crystal	space group	system	functional	remark	formation energy [eV per atom]
LuSbI$_{6}$	C2	-	r²SCAN+D3(BJ)	-	-1.24
MnNiSb$_{2}$O$_{8}$	Cmmm	-	TM	doubtful: it includes the strain energy of another functional's geometry	-1.54
Zn$_{11}$MgSc	C2/m	-	DFT (r2SCAN)	-	-0.13
mercury indium selenide	I$\bar{4}$	-	r²SCAN+D3	-	-0.59
SnHg$_{2}$GeAs$_{4}$	I$\bar{4}$2m	-	r²SCAN+SOC	-	-0.02
CuAl$_{0.5}$In$_{0.5}$Se$_{2}$	I$\bar{4}$2d	random solid solution	DFT (r2SCAN)	-	-0.65